{"compound": "monoclinic Cl8 Hg1 I2", "space_group": "No. 15", "method": "r2SCAN+rVV10", "minimum I–Cl interatomic distance [angstrom]": 2.38, "minimum Hg–Cl interatomic distance [angstrom]": 2.44}
{"compound": "orthorhombic C2 Fe1 Ho1", "space_group": "No. 38", "method": "r²SCAN", "unscreened plasma frequency [eV]": 3.05, "RMS Fermi velocity [×10⁵ m/s]": 3.37, "bulk resistivity × electron mean free path [×10⁻¹⁶ Ω m²]": 18.9, "ħω_p,min [eV]": 2.33, "largest principal value of ω_p [eV]": 3.66, "ρ × λ (best axis) [×10⁻¹⁶ Ω m²]": 13.4}
{"compound": "orthorhombic Ga6 Ir1 Rh5", "space_group": "No. 71", "method": "r²SCAN", "(ρλ)_max (worst transport axis) [×10⁻¹⁶ Ω m²]": 16.1}
{"compound": "YAsOSe2", "space_group": "P4/nmm", "system": "holes", "method": "r2SCAN + SOC", "remark": "The undoped crystal's own electrons and holes change the coefficient by 10 μV/K or more up to 10¹⁸ per cm³ at 300 K, up to 10¹⁹ at 600 K and up to 10²⁰ at 900 K, and the second set's often at heavier doping and lower temperature too. Those values, of which some even have their sign reversed, hang on the gap, and on giving electrons and holes the same relaxation time. r2SCAN usually makes a gap too narrow", "max. power factor/τ (T = 600 K) [×10¹⁰ W/(m K² s)]": 140, "max. power factor/τ (T = 900 K) [×10¹⁰ W/(m K² s)]": 180}
{"compound": "hexagonal In1 Mg1 Ni2", "space_group": "No. 194", "method": "r²SCAN", "average Bader volume of Mg [Å3]": 5.8, "average Bader volume of Ni [Å3]": 17.0, "average Bader volume of In [Å3]": 20.2}
{"compound": "SmMn2Si2", "space_group": "I4/mmm", "method": "r²SCAN", "average imaginary part of the interband relative permittivity (800–2500 nm)": 21}
{"compound": "tetragonal Cu1 Hf6 Pd1", "space_group": "No. 139", "method": "r²SCAN", "L*": 83, "CIELAB a*": -2, "color parameter b*": 8, "metric chroma C*_ab": 8}
{"compound": "a-Si0.53Sr0.39Ti0.08O1.61", "method": "HSE", "remark": "a learned potential made the glass", "computed bandgap energy with band tails included [eV]": 4.826}
{"compound": "Cu4Au2Ga", "space_group": "Cmmm", "method": "r²SCAN", "DOS at E_F with SOC [per eV per atom]": 0.35}
{"compound": "hexagonal As1 Cu1 Sr1", "space_group": "No. 194", "system": "As interstitial", "method": "HSE", "remark": "further charges may be stable", "(0/−) thermodynamic transition level above the valence band edge [eV]": 0.00, "(0/−) thermodynamic transition level below the conduction band edge [eV]": 0.54}
{"compound": "KSc3Te5", "space_group": "C2/m", "method": "r2SCAN+rVV10", "average Bader volume of K [Å3]": 24.6, "average Bader volume of Sc [Å3]": 11.8, "average Bader volume of Te [Å3]": 44.7}
{"compound": "Sc2AgZn16", "space_group": "R3m", "method": "r²SCAN", "unscreened plasma frequency [eV]": 3.74, "RMS Fermi velocity [×10⁵ m/s]": 5.18, "bulk resistivity × electron mean free path [×10⁻¹⁶ Ω m²]": 20.0, "ħω_p,min [eV]": 3.71, "largest principal value of ω_p [eV]": 3.75, "ρ × λ (best axis) [×10⁻¹⁶ Ω m²]": 19.3}
{"compound": "orthorhombic La2 Mn1 Se5 Sn1", "space_group": "No. 36", "method": "r2SCAN+rVV10", "G-modulus [GPa]": 25.8, "Young's modulus E [GPa]": 67.4, "Poisson coefficient": 0.31, "mass per unit volume [g/cm3]": 6.02, "inverse volume compressibility [GPa]": 57.7, "universal anisotropic index": 0.57}
{"compound": "Na3PaU2S6", "space_group": "C2/m", "method": "HSE", "computed energy gap [eV]": 0.00}
{"compound": "orthorhombic C3 Hg1 N3 O3 Rb1", "space_group": "No. 62", "method": "r2SCAN + SOC", "r2SCAN gap with SOC [eV]": 3.75}
{"compound": "C14 FeBe2", "space_group": "P63/mmc", "method": "r2SCAN+DMFT at 600 K with a fixed double counting", "DMFT magnetic-ion character of the band-edge states (lesser of the two edge values, 0 if there is no gap or a broad band defines it) [%]": 0.00}